DFT results

cubic double perovskite strontium aluminum tantalate | r2SCAN | conventional cell volume 472.0 Å³ | number of formula units Z 4
TaTe2H (#160) | PET-OMAD-S+D3(BJ) (machine-learned potential) | conventional cell volume (hexagonal axes) 219.6 Å³ | number of formula units Z 3
SmAl2C2 (P-3m1) | r2SCAN | conventional cell volume 66.35 Å³ | number of formula units Z 1
Ca2HgZnSe4 (#121) | r2SCAN | conventional cell volume 485.9 Å³ | number of atoms in the cell 16 | volume per atom 30.37 Å³
Sn5Ge3Te4 (#8) | SCAN+rVV10 | conventional cell volume 776.2 Å³ | number of atoms in the cell 24
Sr2Pb3Si3O11 (#174) | r2SCAN | conventional cell volume (Z = 3) 913.7 Å³
PbHfS3 (Pnma) | PBE | conventional cell volume 499.9 Å³ | number of atoms in the cell 20
yttrium hypocarbide electride (#166) | LDA | conventional cell volume (hexagonal axes) 194.6 Å³ | number of atoms in the cell 9
ZnBe3Se4 (#121) | r2SCAN+rVV10 | conventional cell volume 293.9 Å³ | number of formula units Z 2 | volume per atom 18.37 Å³
PbSbAsO6 (#149) | PBEsol | conventional cell volume 123.7 Å³ | number of formula units Z 1
Zr3TiZn2N2 (#6) | optPBE-vdW | conventional cell volume 124.4 Å³ | number of formula units Z 1 | volume per atom 15.55 Å³
FeRu3 (#194) | PBEsol | conventional cell volume 99.93 Å³ | number of atoms in the cell 8